First-principles data

Task: estimate the r2SCAN + spin-orbit coupling result for electrons in CaSeO3 in P2_1/c.
Answer: Seebeck coefficient at 900 K (doping 1e+18 per cm³) -736 μV/K, Seebeck coefficient at 900 K (doping 1e+19 per cm³) -538 μV/K, Seebeck coefficient at 900 K (doping 1e+20 per cm³) -341 μV/K and Seebeck coefficient at 900 K (doping 1e+21 per cm³) -156 μV/K

Task: estimate the HSE06 + spin-orbit coupling result for holes in Y3Pd2Si3 in Cmcm.
Answer: Seebeck coefficient at 900 K (doping 1e+18 per cm³) 11 μV/K, Seebeck coefficient at 900 K (doping 1e+19 per cm³) 11 μV/K, Seebeck coefficient at 900 K (doping 1e+20 per cm³) 11 μV/K and Seebeck coefficient at 900 K (doping 1e+21 per cm³) 12 μV/K

Q: What does HSE06 + spin-orbit coupling give for electrons in Sc2TeO6 in P321?
A: The Seebeck coefficient at 900 K (doping 1e+18 per cm³) is -631 μV/K, the Seebeck coefficient at 900 K (doping 1e+19 per cm³) is -433 μV/K, the Seebeck coefficient at 900 K (doping 1e+20 per cm³) is -242 μV/K and the Seebeck coefficient at 900 K (doping 1e+21 per cm³) is -92 μV/K.

Q: What does r2SCAN + spin-orbit coupling give for holes in Pb2O(CO3) in P2_12_12_1?
A: The Seebeck coefficient at 900 K (doping 1e+18 per cm³) is 766 μV/K, the Seebeck coefficient at 900 K (doping 1e+19 per cm³) is 568 μV/K, the Seebeck coefficient at 900 K (doping 1e+20 per cm³) is 370 μV/K and the Seebeck coefficient at 900 K (doping 1e+21 per cm³) is 174 μV/K.

Q: What does HSE06 + spin-orbit coupling give for electrons in BaCuN in C2/c?
A: The Seebeck coefficient at 900 K (doping 1e+18 per cm³) is -295 μV/K, the Seebeck coefficient at 900 K (doping 1e+19 per cm³) is -284 μV/K and the Seebeck coefficient at 900 K (doping 1e+20 per cm³) is -127 μV/K.

Q: What does HSE06 + spin-orbit coupling give for holes in PtSnTe in Pca2_1?
A: The Seebeck coefficient at 900 K (doping 1e+18 per cm³) is 73 μV/K, the Seebeck coefficient at 900 K (doping 1e+19 per cm³) is 112 μV/K, the Seebeck coefficient at 900 K (doping 1e+20 per cm³) is 242 μV/K and the Seebeck coefficient at 900 K (doping 1e+21 per cm³) is 120 μV/K.

Task: estimate the HSE06 + spin-orbit coupling result for electrons in CaLa2B10O19 in C2 (remark: The electrons are so heavy that they may hop rather than move in bands, which the calculation assumes).
Answer: Seebeck coefficient at 900 K (doping 1e+18 per cm³) -829 μV/K, Seebeck coefficient at 900 K (doping 1e+19 per cm³) -631 μV/K, Seebeck coefficient at 900 K (doping 1e+20 per cm³) -432 μV/K and Seebeck coefficient at 900 K (doping 1e+21 per cm³) -233 μV/K

Task: estimate the HSE06 + spin-orbit coupling result for holes in CaAsO3 in P-1.
Answer: Seebeck coefficient at 900 K (doping 1e+18 per cm³) 784 μV/K, Seebeck coefficient at 900 K (doping 1e+19 per cm³) 586 μV/K, Seebeck coefficient at 900 K (doping 1e+20 per cm³) 387 μV/K and Seebeck coefficient at 900 K (doping 1e+21 per cm³) 188 μV/K

Q: What does r2SCAN + spin-orbit coupling give for electrons in SrHf(AsO4)2 in C2/m?
A: The Seebeck coefficient at 900 K (doping 1e+18 per cm³) is -684 μV/K, the Seebeck coefficient at 900 K (doping 1e+19 per cm³) is -486 μV/K, the Seebeck coefficient at 900 K (doping 1e+20 per cm³) is -288 μV/K and the Seebeck coefficient at 900 K (doping 1e+21 per cm³) is -103 μV/K.

Q: What does HSE06 + spin-orbit coupling give for holes in Ag2InGaTe4 in I-4?
A: The Seebeck coefficient at 900 K (doping 1e+18 per cm³) is 593 μV/K, the Seebeck coefficient at 900 K (doping 1e+19 per cm³) is 409 μV/K, the Seebeck coefficient at 900 K (doping 1e+20 per cm³) is 223 μV/K and the Seebeck coefficient at 900 K (doping 1e+21 per cm³) is 84 μV/K.

Q: What does r2SCAN + spin-orbit coupling give for holes in rhombohedral LaAlO3 in R-3c?
A: The Seebeck coefficient at 900 K (doping 1e+18 per cm³) is 888 μV/K, the Seebeck coefficient at 900 K (doping 1e+19 per cm³) is 690 μV/K, the Seebeck coefficient at 900 K (doping 1e+20 per cm³) is 492 μV/K and the Seebeck coefficient at 900 K (doping 1e+21 per cm³) is 296 μV/K.

Q: What does HSE06 + spin-orbit coupling give for electrons in Sn(SO3)2 in P21/c?
A: The Seebeck coefficient at 900 K (doping 1e+18 per cm³) is -685 μV/K, the Seebeck coefficient at 900 K (doping 1e+19 per cm³) is -487 μV/K, the Seebeck coefficient at 900 K (doping 1e+20 per cm³) is -291 μV/K and the Seebeck coefficient at 900 K (doping 1e+21 per cm³) is -116 μV/K.

Q: What does HSE06 + spin-orbit coupling give for holes in BN in Fmm2?
A: The Seebeck coefficient at 900 K (doping 1e+18 per cm³) is 712 μV/K, the Seebeck coefficient at 900 K (doping 1e+19 per cm³) is 514 μV/K, the Seebeck coefficient at 900 K (doping 1e+20 per cm³) is 319 μV/K and the Seebeck coefficient at 900 K (doping 1e+21 per cm³) is 151 μV/K.

Q: What does HSE06 + spin-orbit coupling give for holes in ordered In1.5Ga0.5O3 in Cmc2_1?
A: The Seebeck coefficient at 900 K (doping 1e+18 per cm³) is 764 μV/K, the Seebeck coefficient at 900 K (doping 1e+19 per cm³) is 566 μV/K, the Seebeck coefficient at 900 K (doping 1e+20 per cm³) is 368 μV/K and the Seebeck coefficient at 900 K (doping 1e+21 per cm³) is 169 μV/K.

Task: estimate the r2SCAN + spin-orbit coupling result for holes in SrGa2Se4 in Cccm.
Answer: Seebeck coefficient at 900 K (doping 1e+18 per cm³) 728 μV/K, Seebeck coefficient at 900 K (doping 1e+19 per cm³) 530 μV/K, Seebeck coefficient at 900 K (doping 1e+20 per cm³) 332 μV/K and Seebeck coefficient at 900 K (doping 1e+21 per cm³) 139 μV/K

Task: estimate the r2SCAN + spin-orbit coupling result for electrons in Zr2Pd2AlBi in I-42d (remark: The undoped crystal's own electrons and holes change the coefficient by 10 μV/K or more up to 10¹⁸ per cm³ at 600 K and up to 10¹⁹ at 900 K, and the second set's often at heavier doping and lower temperature too. Those values hang on the gap, and on giving electrons and holes the same relaxation time. HSE06 gives these bands a gap of 0.68 eV).
Answer: Seebeck coefficient at 900 K (doping 1e+18 per cm³) -221 μV/K, Seebeck coefficient at 900 K (doping 1e+19 per cm³) -315 μV/K, Seebeck coefficient at 900 K (doping 1e+20 per cm³) -299 μV/K and Seebeck coefficient at 900 K (doping 1e+21 per cm³) -132 μV/K